DFT-r2SCAN predicts that Ba₂Cu₂O₅(100) surface (space group Pna2₁) (terminated by O (out of BaO), with Cu, Ba (out of BaO) and O beneath, from the bulk band edges) has a surface ionization potential of 5.02 eV.
DFT-HSE06 gives Cd₂Cs₂SSe₂ (space group C2/m) a lowest optical phonon frequency at Γ (imaginary shown as negative) of 29.60 1/cm.
SCAN predicts that CFeMn₂Zn (space group P4/mmm) has a computed band gap of 0.00 eV.
revTPSS predicts that C₅MoSi₂Ti₂ (space group P3m1) (ordering with P3m1 symmetry, 25% of pairs unlike) has a computed band gap of 0.00 eV.
r2SCAN with HSE06 band edges predicts that O vacancy in Na4PbO4 (space group P-1) (site 2i at 0.01 0.69 0.62) (remark: further charges may be stable) has a no-phonon line energy for hole trapping by the defect in charge state 0 of 1.53 eV, a lattice reorganization energy λ (h⁺ capture, initial q = 0) of 0.70 eV, a mean phonon energy Eph for capture of a hole by the 0 charge state of 38 meV, a S (Huang–Rhys, lower bound) for h⁺ capture at q = 0 of 18.2, a crossing-point barrier for nonradiative multiphonon hole capture by the center in charge state 0 of 0.24 eV and an emission peak energy for radiative hole capture in charge state 0 of 0.83 eV.
r2SCAN with HSE06 band edges gives a Te vacancy (V_Te) in BaO₉TeW₂ (space group P2₁) a ZPL energy for electron capture by the -3 charge state of 2.32 eV, a reorganization energy for electron capture by the q = -3 defect of 1.54 eV, an average phonon energy for electron capture in charge state -3 of 52 meV, a HR factor S, lower limit (e⁻ capture, charge state -3) of 29.9, a classical ΔEb for nonradiative electron capture at charge -3 of 0.10 eV and a PL band maximum ħω_max for radiative capture of a CBM electron in charge state -3 of 0.78 eV.
r2SCAN+rVV10 gives CsRb3K2Bi2 (space group P3m1) an E above hull of 19 meV atom⁻¹, a cohesive energy of 1.78 eV per atom, a volumetric mass density of 3.76 g/cm^3 and a spin-orbit-corrected formation energy per atom of -0.500 eV per atom.
DFT-r2SCAN predicts that F₇LaSi (space group P2₁/c) has a volume per atom of 13.6 Å³/atom.
DFT (LDA) predicts that PbCd4Se5 (space group I-4) (remark: doubtful: it includes the strain energy of another functional's geometry) has a heat of formation of -0.44 eV per atom.
DFT (LDA) gives C₂INO (space group P1̄) a lowest optical phonon frequency at Γ (imaginary shown as negative) of 29.94 1/cm.
DFT-r2SCAN predicts that Ge₂LaV₂ (space group I4/mmm) has a shortest V–Ge bond length of 2.57 Å and a shortest La–Ge bond length of 3.18 Å.
DFT-r2SCAN gives Sc₅Se₇ (space group C2/m) a mean imaginary part of the interband dielectric function from 800 to 2500 nm of 4.2.
DFT-r2SCAN gives Zr5AgSn3 (space group P63/mcm) a volume per atom of 21.8 Å³/atom.
DFT-PBEsol predicts that Fe₃MnNiPt (space group Pmm2) (remark: doubtful) has a lowest optical phonon frequency at Γ (imaginary shown as negative) of 88.61 1/cm.
DFT-PBEsol gives CNbZr (space group P3m1) (remark: without LO-TO splitting) a maximum zone-center phonon frequency (no LO-TO splitting) of 594 1/cm.
r2SCAN+SOC gives C₂CaCuO₆ (space group P1̄) a Cu orbital moment for magnetization along [1 −0.58 0.71] of 0.029 Bohr magnetons and a Cu orbital moment for magnetization along [−0.85 −0.07 1] of 0.031 Bohr magnetons.
DFT-r2SCAN predicts that BAs (001) with a RhSi overlayer has an interface energy of 1.26 J m-2.
Stillinger-Weber (force field) predicts that CdHgSSe (space group R3m) has an elastic modulus C44 of 25.11 GPa, a Poisson's ratio (Voigt–Reuss–Hill average) of 0.295, a longitudinal wave speed cL in a polycrystal of 3.797 km/s, a polycrystalline shear wave velocity of 2.046 km/s and a Debye characteristic temperature from elastic data of 228.5 K.
r2SCAN with HSE06 band edges predicts that As on P's site in MnP4 (space group Cc) (site 4a at 0.2 0.25 0.44, in the growth that favours it most) has a defect formation energy of the -1 charge state for EF at the valence band edge of 1.56 eV and a defect formation energy of the -2 charge state for EF at the valence band edge of 3.24 eV.
r2SCAN+rVV10 gives As₂P₃STh₆ (space group C2/m) a mean net atomic charge of Th from Bader analysis of 1.84 e, a mean net atomic charge of As from Bader analysis of -1.79 e, a mean net atomic charge of P from Bader analysis of -1.96 e and a mean net atomic charge of S from Bader analysis of -1.58 e.
DFT-HSE06 gives F₆InNaSr (space group P312) a volume per atom of 16.2 Å³/atom.
r2SCAN+rVV10 predicts that C₂HCuN₄O₂ (space group P2₁2₁2₁) has a Cu 3d PDOS per atom integrated over occupied states of 9.6, a band center ε_3d − E_VBM of occupied Cu states of -0.97 eV, a C 2p PDOS per atom integrated over occupied states of 2.1, a band center ε_2p − E_VBM of occupied C states of -6.28 eV, an O 2p PDOS per atom integrated over occupied states of 4.4 and a band center ε_2p − E_VBM of occupied O states of -4.78 eV.
r2SCAN+rVV10 with HSE06 band edges gives GeTe (112̄0) (R3m) contacted by DyH₂ (110) (Fm3̄m) (remark: this method failed a lab check: a barrier's change between two metals on one substrate; 4f levels left out) a Schottky barrier height for electrons of 0.31 eV.
HSE06+BSE predicts that COSe (space group R3m) ((101̄0)-plane biaxial strain: +4.5%, cell clamped out of plane) has a binding energy Eb of the lowest-energy direct exciton of 3.931 eV and an energy of the lowest optically active exciton of 3.838 eV.
r2SCAN+rVV10 gives F₄Ti (space group C2/c) (calculated at 300 K) a size of cubic forces relative to harmonic forces in per cent for classical thermal motion of 18, a four-phonon share of heat-carrying phonon scattering in per cent of 27 and a percent of lattice heat conduction due to interband phonon tunneling of 19.
DFT (LDA) predicts that SnGe3Si6 (space group I-4m2) (-1% uniaxial strain along [110]) has a volume per atom of 21.3 Å³/atom.
DFT-r2SCAN gives B₆Ga₂Ni₂₁ (space group Fm3̄m) an average QTAIM atomic volume of Ni of 10.1 Å³, an average QTAIM atomic volume of Ga of 11.8 Å³ and an average QTAIM atomic volume of B of 7.0 Å³.
DFT-r2SCAN gives Mn₅V₃ (space group Cmmm) a shortest V–Mn bond length of 2.58 Å and a first-neighbor distance r(Mn–Mn) of 2.62 Å.
DFT-r2SCAN predicts that LaRuCuGa2 (space group P4/nmm) has an average QTAIM atomic volume of La of 21.6 Å³, an average QTAIM atomic volume of Ru of 19.6 Å³, an average QTAIM atomic volume of Cu of 17.8 Å³ and an average QTAIM atomic volume of Ga of 17.2 Å³.
r2SCAN+U predicts that Nd2NiO4 (space group P42/ncm) has a centroid of the Nd-projected phonon DOS of 137 1/cm, a centroid of the Ni-projected phonon DOS of 254 1/cm and a centroid of the O-projected phonon DOS of 378 1/cm.
DFT-r2SCAN predicts that PbRu(PO4)2 (space group C2/m) has a zz component of the Pb electric-field-gradient tensor in its principal axis system of -19.4 ×10²¹ V/m², a quadrupole asymmetry parameter for lead of 0.36, a zz component of the Ru electric-field-gradient tensor in its principal axis system of -19.3 ×10²¹ V/m², a quadrupole asymmetry parameter for ruthenium of 0.56, a magnitude of the Ru quadrupole coupling constant of 214 MHz and a highest NQR transition frequency for Ru of 60.9 MHz.
DFT-r2SCAN gives CuNi₂ (space group I4/mmm) a Ni 3d PDOS at EF (states/eV/Ni atom) of 0.81 and a Cu 3d PDOS at EF (states/eV/Cu atom) of 0.15.